Computed values

Hf2Zr4Si3 (space group Amm2, #38) was studied in r2SCAN+SOC, where its unit cell volume equals 350.5 Å³ and its number of atoms in the cell equals 18.

Within DFT-PBEsol, calcite-type FeBO3 (space group R-3c, #167) (remark: not the ground state) is found to have a unit cell volume (hexagonal axes) of 268.6 Å³ and a number of formula units Z of 6.

Within DFT-PBEsol, SrCaGeS4 (space group Fdd2) is found to have a volume of the conventional unit cell (Z = 8) of 1437 Å³.

V2MnIr9 (space group P4/mmm, #123) was studied in DFT-PBEsol (remark: not the ground state), where its volume of the unit cell (Z = 1) equals 163.4 Å³.

Within BEEF-vdW, CaS3 (space group P-42_1m, #113) is found to have a cell volume V (Z = 2) of 171.4 Å³.

HgSnSTe (space group C2/m) was studied in DFT-r2SCAN, where its unit-cell volume (Z = 4) equals 429.8 Å³.

AlFe2 (space group Fd-3m, #227) was studied in DFT-PBEsol, where its cell volume V (Z = 8) equals 285.3 Å³.

FeCoPt (space group P3m1, #156) was studied in DFT-PBEsol, where its cell volume equals 37.76 Å³ and its number of formula units Z equals 1.

Within DFT-PBEsol, Pb2SbVO6 (space group Pmm2, #25) is found to have a volume of the unit cell (Z = 1) of 132.3 Å³.

BiSeBr (space group P3m1, #156) was studied in r2SCAN+rVV10, where its unit cell volume equals 94.85 Å³ and its number of atoms in the cell equals 3.

Within DFT-PBEsol, rock salt InP (space group Fm-3m, #225) is found to have a unit cell volume (Z = 4) of 162.6 Å³ and a volume per atom of 20.33 Å³.

Ag8Fe (space group I4/mmm, #139) was studied in DFT-PBEsol (remark: not the ground state), where its unit-cell volume (Z = 2) equals 291.9 Å³.